DFT results

yttrium scandium indium nitride YSc₂InN₄ (Cm, monoclinic) | PET-OMat-S (machine-learned potential) | unit cell volume 203.6 Å³ | number of formula units Z 2
Ti₅NiBSi₂ (Amm2, orthorhombic) | PBEsol | unit cell volume (18 atoms) 242.6 Å³
TaBSe (R-3m) | optB86b-vdW | unit cell volume (hexagonal axes, 18 atoms) 270.5 Å³
silver vanadium oxide Ag₂VO₄ (P1̄, triclinic) | r²SCAN+U | unit cell volume (Z = 2) 192.5 Å³
Hg4SSeTe2 (I-4) | Stillinger-Weber (force field) | unit cell volume (16 atoms) 478.9 Å³
yttrium scandium indium nitride YScIn₂N₄ (C2/m, monoclinic) | r2SCAN | unit cell volume (Z = 2) 205.0 Å³ | volume per atom 12.81 Å³
lutetium orthotantalate (LuTaO₄) (P4̄m2, tetragonal) | SevenNet-l3i5+D3(BJ) (machine-learned potential) | unit cell volume (Z = 1) 65.47 Å³ | volume per atom 10.91 Å³
HfTiGe2O8 (Cmmm) | r2SCAN | unit cell volume 250.0 Å³ | number of formula units Z 2
HfNbCN (R3m) | PBE | unit cell volume (hexagonal axes, Z = 3) 139.1 Å³ | volume per atom 11.59 Å³
MgMnPt2 (Pmmm) | HSE12 | unit cell volume 61.64 Å³ | number of formula units Z 1
PrRhSn intermetallic (P6̄2m, hexagonal) | r²SCAN+rVV10 | unit cell volume (9 atoms) 200.5 Å³
Li₃(TeO₃)(OH) (P2₁/m, monoclinic) | r²SCAN+rVV10 | unit cell volume (18 atoms) 203.8 Å³ | volume per atom 11.32 Å³
lead gallium tin hydride PbGaSnH (P3m1, trigonal) | LDA | unit cell volume (4 atoms) 79.50 Å³
PdIn3 (Cmcm) | PET-OMat-S (machine-learned potential) | unit cell volume 398.5 Å³ | number of formula units Z 4
Ba₂CuZn intermetallic (P6₃/mmc, hexagonal) | r²SCAN+rVV10 | unit cell volume 290.1 Å³ | number of atoms in the cell 8
Sc₄Ir₃In intermetallic (P4/mmm, tetragonal) | r2SCAN | unit cell volume (Z = 1) 142.5 Å³
HfPtPdAg (I-4m2) | r2SCAN | unit cell volume (Z = 2) 132.0 Å³
Si₂GeC₂ (Cm, monoclinic) | LDA | unit cell volume 242.9 Å³ | number of formula units Z 4
cadmium zinc oxide CdZn₂O₃ (Imm2, orthorhombic) | PBE | unit cell volume (Z = 2) 165.2 Å³
ordered Rb₀.₂Na₀.₈I (C2/m, monoclinic) | HSE06 | unit cell volume 751.1 Å³ | number of atoms in the cell 20
yttrium lutetium aluminum oxide YLuAl₂O₆ (P3̄m1, trigonal) | SevenNet-0+D3(BJ) (machine-learned potential) | unit cell volume 115.2 Å³ | number of formula units Z 1
In₂SiSTe₂ (P3m1, trigonal) | AM05 | unit cell volume (6 atoms) 151.0 Å³
Th₃In₅ intermetallic (Cmcm, orthorhombic) | r2SCAN | unit cell volume 888.6 Å³ | number of atoms in the cell 32
copper lead oxide Cu₆PbO₅ (I4mm, tetragonal) | PBE | unit cell volume 303.4 Å³ | number of formula units Z 2